Be2(BO3)(OH) (space group Pbca) | HSE06+D3 | unit cell volume 513.9 Å³ | number of atoms in the cell 64 | volume per atom 8.030 Å³
Mn7 Rh3 (space group Cmmm) | DFT-r2SCAN | unit cell volume 279.6 Å³ | number of atoms in the cell 20